Simulation summary

| formula | space group | method | formation energy from the elements [eV per atom] |
|---|---|---|---|
| Ca₂Ir₄Ga₃Ge | P-4m2 | r²SCAN | -0.65 |